Compound; Symmetry; System; Method; Remark; Result
LiZnBN2; I-4m2; -; r2SCAN; -; volume 12 Å³/atom
Nb2O2(SO4)3; Pna21; Cl on O's site, site 4a at 0.12 0.65 0.23, in the growth that favours it most; r2SCAN with HSE06 band edges; further charges may be stable; "formation energy with Fermi level at valence band top (charge +1) -2.11 eV; formation energy with Fermi level at valence band top (charge 0) 1.36 eV"
MgPd3P2; C2/m; -; r2SCAN; -; "nearest neighbours (Pd–P) 2.29 Å; nearest neighbours (Mg–P) 2.79 Å; nearest neighbours (Mg–Pd) 2.86 Å"
BaSr3Ge2; Pmc21; -; r2SCAN; -; "mean Bader charge (Ba) 1.11 e; mean Bader charge (Sr) 1.26 e; mean Bader charge (Ge) -2.44 e"
YTiAs2; R-3m; -; r2SCAN; -; "field gradient Vzz (Y) 0.95 ×10²¹ V/m²; field gradient's asymmetry (Y) 0.00; field gradient Vzz (Ti) -1.13 ×10²¹ V/m²; field gradient's asymmetry (Ti) 0.00; quadrupole coupling size (Ti) 6.73 MHz; highest NQR line (Ti) 1.44 MHz"
Heusler InMnPd₂; -; -; r2SCAN; -; "mean Bader charge (Pd) -0.72 e; mean Bader charge (Mn) 0.87 e; mean Bader charge (In) 0.58 e"
monoclinic MgSnAs₂O₈; C2/m; -; r2SCAN; -; "mean Bader charge (Mg) 1.78 e; mean Bader charge (Sn) 2.66 e; mean Bader charge (As) 2.86 e; mean Bader charge (O) -1.27 e"
half-Heusler SnCoV; -; -; r2SCAN; -; "mean on site force constant (V) 164 N/m; mean on site force constant (Co) 211 N/m; mean on site force constant (Sn) 217 N/m"
cubic PrNaTe₂; Fd-3m; antimony substitutional on tellurium, in the growth that favours it most; r2SCAN+rVV10 with HSE06 band edges; further charges may be stable; formation energy with Fermi level in mid gap 1.12 eV
monoclinic ZrS₂; P2₁/m; -; MS0; -; volume 21 Å³/atom
SrIrNiZn; R3m; -; PBEsol; -; "elastic constant C13 26.90 GPa; elastic constant C33 107.1 GPa; elastic constant C44 15.96 GPa; Drude plasma energy (mean over directions) 3.530 eV; Drude plasma energy (in the basal plane) 3.983 eV; Drude plasma energy (along c) 2.379 eV"
hexagonal Nb₃TiSe₆; P6₃22; -; r2SCAN+rVV10; -; "density 6.51 g/cm³; energy above competing phases -20 meV/atom; cohesive energy 5.32 eV/atom; states at Fermi level 0.07 per eV per atom"